At the HSE06 + spin-orbit coupling level, hole transport in InZr<sub>2</sub>C MAX phase shows a Seebeck coefficient at 600 K (doping 1e+18 per cm³) of 2 μV/K, a Seebeck coefficient at 600 K (doping 1e+19 per cm³) of 2 μV/K, a Seebeck coefficient at 600 K (doping 1e+20 per cm³) of 2 μV/K and a Seebeck coefficient at 600 K (doping 1e+21 per cm³) of 5 μV/K. At the DFT-r2SCAN level, Cu<sub>3</sub>Ca<sub>4</sub>Ge [Pmm2] shows a colour CIELAB (L*) of 77, a colour CIELAB (a*) of -2, a colour CIELAB (b*) of 9 and a colour CIELAB (C*) of 9. At the DFT-r2SCAN level, ZnZr<sub>6</sub>C<sub>4</sub> [Cmcm] (remark: metallic, and in good metals electrons carry most of the heat) shows a bulk over shear modulus of 1.51, a longitudinal sound speed of 7.02 km/s, a transverse sound speed of 4.17 km/s, a mean sound speed of 4.61 km/s, a Debye temperature of 555 K and a minimum lattice thermal conductivity of 1.4 W/(m K). According to PET-OMAD-S (machine-learned potential), BeCsP [P6<sub>3</sub>/mmc] has a volume of 23.3 Å³/atom. According to r2SCAN+rVV10 shifted to the HSE06 gap, C<sub>13</sub>H<sub>18</sub>Cl<sub>2</sub>FeN<sub>4</sub>O [P1] has a refractive index at long wavelengths of 1.65, an electronic permittivity of 2.73, a refractive index at 589 nm of 1.68, a birefringence at long wavelengths of 0.141, a birefringence at 589 nm of 0.154 and a Abbe number of 40. At the DFT-r2SCAN level, PdIr<sub>3</sub> [I4/mmm] shows a field gradient Vzz (Pd) of -0.99 ×10²¹ V/m², a field gradient's asymmetry (Pd) of 0.00, a quadrupole coupling size (Pd) of 15.8 MHz and a highest NQR line (Pd) of 4.73 MHz. According to r2SCAN+U, CaMnF6 [R-3] has a bulk over shear modulus of 0.88, a longitudinal sound speed of 3.53 km/s, a transverse sound speed of 2.38 km/s, a mean sound speed of 2.59 km/s, a Debye temperature of 322 K and a minimum lattice thermal conductivity of 0.80 W/(m K). At the DFT-r2SCAN level, MgCaF<sub>4</sub> [C2/c] shows an energy above hull of 36 meV/atom, a cohesive energy of 5.22 eV/atom and a density of 3.18 g/cm³. At the PBEsol+D3 level, a 2D slab of In<sub>4</sub>S<sub>3</sub>Se<sub>3</sub> [Pm] (1 layer) (remark: doubtful) shows a surface ionization energy of 5.04 eV. At the DFT-r2SCAN level, Pd<sub>9</sub>Fe<sub>2</sub>Sc [P4/mmm] shows a field gradient Vzz (Sc) of -0.08 ×10²¹ V/m², a field gradient's asymmetry (Sc) of 0.00, a quadrupole coupling size (Sc) of 0.407 MHz, a highest NQR line (Sc) of 0.087 MHz, a field gradient Vzz (Fe) of -0.37 ×10²¹ V/m² and a field gradient's asymmetry (Fe) of 0.00. According to DFT-r2SCAN, Ga<sub>5</sub>IrMg [P4/mmm] has a mean Bader charge (Mg) of 1.63 e, a mean Bader charge (Ir) of -1.51 e and a mean Bader charge (Ga) of -0.02 e. At the HSE03+SOC level, Mo<sub>2</sub>GeSi<sub>3</sub> [C2] shows a calculated band gap of 0.00 eV.